First-principles data

1. Sc4InSnN2 (space group No. 187): DFT (r2SCAN) N(EF) with SOC 0.45 per eV per atom
2. SrCaBiBr (space group R3m): DFT (LDA) (remark: doubtful: it includes the strain energy of another functional's geometry) ΔEf -1.5 eV atom⁻¹